DFT results

Within DFT (PBEsol), trigonal Cs2LiCrBr6 in P-3m1, No. 164 is found to have a volume of the unit cell (Z = 1) of 304.6 Å³ and a volume per atom of 30.46 Å³.

Within MACE-MPA-0 (machine-learned potential), Pt4Pd6LiZn in I4/mmm is found to have a volume of the unit cell (Z = 2) of 358.4 Å³.

Within MACE-MPA-0 (machine-learned potential), RhCo4Pt3 in C2/m is found to have a volume of the unit cell (16 atoms) of 215.2 Å³.

Within DFT (PBEsol), orthorhombic PdSi is found to have a volume of the unit cell (Z = 4) of 116.3 Å³.

Within r2SCAN meta-GGA, CaSiF6 in R-3 (remark: doubtful: it relaxed to a cell whose proportions differ from the given one's by over 8%) is found to have a volume of the unit cell (hexagonal axes) of 316.5 Å³ and a number of formula units Z of 3.

Within r2SCAN meta-GGA, Mg6AuGa in I4/mmm is found to have a volume of the unit cell of 319.4 Å³, a number of formula units Z of 2 and a volume per atom of 19.96 Å³.

orthorhombic ZrNiGe2 in Pmn2_1, No. 31 was studied in rSCAN, where its volume of the unit cell equals 129.9 Å³ and its number of atoms in the cell equals 8.

cubic VSi in P2_13, No. 198 was studied in r2SCAN meta-GGA, where its volume of the unit cell equals 104.6 Å³, its number of atoms in the cell equals 8 and its volume per atom equals 13.07 Å³.

Y3Ga2InN6 in Cm was studied in DFT (PBE), where its volume of the unit cell (Z = 2) equals 316.1 Å³.

cubic ZnRh2Te4 in Fd-3m, No. 227 was studied in r2SCAN+rVV10, where its volume of the unit cell (Z = 8) equals 1392 Å³ and its volume per atom equals 24.86 Å³.

monoclinic Ba2ZnCdO2S2 in Cm, No. 8 was studied in DFT (PBEsol), where its volume of the unit cell (32 atoms) equals 708.0 Å³.

orthorhombic Ba2TiPbO6 in Amm2, No. 38 was studied in r2SCAN meta-GGA, where its volume of the unit cell equals 292.3 Å³ and its number of atoms in the cell equals 20.

tetragonal Sr2SnPbO6 in I4/m, No. 87 was studied in DFT (PBEsol), where its volume of the unit cell equals 280.0 Å³ and its number of formula units Z equals 2.

Cd6S3Te2Se in P31m was studied in Stillinger-Weber (force field), where its volume of the unit cell (12 atoms) equals 337.5 Å³.

orthorhombic Na2ZnSiS2Se2 in Fmm2, No. 42 was studied in DFT-LDA, where its volume of the unit cell (Z = 4) equals 739.4 Å³.

LaPt2Al2 in I4/mmm was studied in r2SCAN meta-GGA, where its volume of the unit cell (Z = 2) equals 197.2 Å³.

Within DFT (PBEsol), trigonal Mg4GeSiO8 in P3m1, No. 156 is found to have a volume of the unit cell of 150.3 Å³, a number of formula units Z of 1 and a volume per atom of 10.73 Å³.

Ti2SO in Imm2 was studied in DFT (PBEsol), where its volume of the unit cell equals 97.30 Å³, its number of formula units Z equals 2 and its volume per atom equals 12.16 Å³.

orthorhombic Y2C in Cmcm, No. 63 was studied in DFT (PBEsol), where its volume of the unit cell equals 273.5 Å³, its number of atoms in the cell equals 12 and its volume per atom equals 22.80 Å³.

triclinic BaBi2F12 in P-1, No. 2 was studied in r2SCAN+D4, where its volume of the unit cell (Z = 1) equals 220.4 Å³.

cubic NaCu3Re4O12 in Im-3, No. 204 was studied in r2SCAN meta-GGA, where its volume of the unit cell (Z = 2) equals 417.2 Å³.

Ba2ZrTaO6 in Fm-3m was studied in SevenNet-l3i5 (machine-learned potential), where its volume of the unit cell equals 590.4 Å³, its number of formula units Z equals 4 and its volume per atom equals 14.76 Å³.

Within MACE-MPA-0 (machine-learned potential), orthorhombic HfTiGe2Si2 in F222, No. 22 is found to have a volume of the unit cell of 382.7 Å³, a number of atoms in the cell of 24 and a volume per atom of 15.94 Å³.

Within PET-OMAD-S (machine-learned potential), orthorhombic ordered W0.5Mo0.5Rh in Cmmm, No. 65 is found to have a volume of the unit cell (8 atoms) of 114.7 Å³ and a volume per atom of 14.34 Å³.

Within r2SCAN meta-GGA, tetragonal LaScRu in P4/nmm, No. 129 is found to have a volume of the unit cell (Z = 2) of 140.5 Å³.

Within DFT-LDA, tetragonal RhCu7 in P4/mmm, No. 123 is found to have a volume of the unit cell (8 atoms) of 90.49 Å³.

cubic HfOSe in P2_13, No. 198 was studied in r2SCAN meta-GGA, where its volume of the unit cell equals 195.7 Å³ and its number of formula units Z equals 4.

Within r2SCAN+U, Rb2PbPuBr8 in P2/m is found to have a volume of the unit cell (Z = 1) of 496.8 Å³.

Within MACE-MPA-0 (machine-learned potential), Sr2La2CoTe2O12 in R-3 is found to have a volume of the unit cell (hexagonal axes, 57 atoms) of 769.0 Å³.

Within r2SCAN meta-GGA, Hf2Ni2Pb in Cmmm is found to have a volume of the unit cell (Z = 2) of 178.3 Å³.

Within r2SCAN+rVV10, hexagonal SnTe in P6_3/mmc, No. 194 is found to have a volume of the unit cell of 127.6 Å³, a number of formula units Z of 2 and a volume per atom of 31.90 Å³.

Within SCAN, monoclinic Sr2SO5 in C2/m, No. 12 is found to have a volume of the unit cell of 487.7 Å³ and a number of formula units Z of 4.